Computed values

PET-OMAD-S (machine-learned potential) run on Hg₂MgS₃ (space group #119) finished: lowest optical phonon at the zone centre (negative if imaginary) = 24.88 cm⁻¹, mean lattice thermal conductivity at 300 K = 1.276 W/(m K), lattice thermal conductivity across the c axis at 300 K = 1.543 W/(m K), mean lattice thermal conductivity at 300 K with a single isotope of each element = 1.289 W/(m K)
GGA-PBEsol run on O₃PdSr₂ (space group #71) finished: lowest optical phonon at the zone centre (negative if imaginary) = -136.1 cm⁻¹